DFT results

crystal; space group; case; functional; remark; result
C13H13NO; P-1; -; r2SCAN+rVV10; -; "hole effective mass m_h* at 7° from [010] 2.5 m₀; hole effective mass m_h* at 9° from the (001) normal 3.5 m₀; hole effective mass m_h* at 7° from [100] 26 m₀"
SrLaAuSe3; Cmcm; -; r2SCAN+rVV10; -; "hole effective mass along the a axis 0.61 m₀; hole effective mass along c 1.0 m₀; effective hole mass parallel to b 1.7 m₀"
CaAg4P2; Cmmm; +1.6% biaxial strain in the (001) plane, other dimensions held; DFT-r2SCAN; -; minimum optical phonon frequency ω_min at the Γ point (imaginary modes negative) 64.08 1/cm
BaSrO4; Cmmm; +0.5% biaxial strain in the (100) plane; DFT (LDA); -; "minimum optical phonon frequency ω_min at the Γ point (imaginary modes negative) -113.4 1/cm; one-third of the trace of the high-frequency dielectric tensor 3.563; direction-averaged n(0) 1.888"
Cs2Sn3I8; C2/m; -; r2SCAN+rVV10; -; average volume per atom 49 A^3/atom
LiTl3Np2Te6; C2/m; -; r2SCAN+rVV10; -; "average Bader volume of Li 4.5 Å³; average Bader volume of Tl 31.9 Å³; average Bader volume of Np 22.4 Å³; average Bader volume of Te 43.4 Å³"
SrIr3Si7; R-3c; Ir-193 Mossbauer data; DFT-r2SCAN; -; Ir IS vs. Ir metal 0.38 mm/s
CaGa2Se4; P-42m; -; DFT-HSE06; without LO-TO splitting; highest-frequency Γ mode without LO–TO splitting 282 1/cm
Sr5Ge2Sb; I4/mcm; -; DFT-r2SCAN; -; "absolute value of eQV_zz/h at the antimony nucleus 62.5 MHz; highest Sb NQR frequency 18.7 MHz"
Ba2PdS; R-3m; on the lattice of Ba2PdSe; MACE-MPA-0 (machine-learned potential); -; bulk modulus B_0 27 GPa
Ca6HfO8; Fm-3m; Al substitutional on Hf (AlHf); r2SCAN with HSE06 band edges; -; "number of unpaired electrons in the +1 charge state 0.00; number of unpaired electrons in the 0 charge state 1; number of unpaired electrons in the -1 charge state 0.00"
LiHgInBr4; C2/m; -; r2SCAN+rVV10; -; "ΔE_hull 125 meV/atom; cohesive energy per atom 2.51 eV atom⁻¹; mass per unit volume 4.61 g cm⁻³; energy of formation including the spin-orbit interaction -0.932 eV atom⁻¹"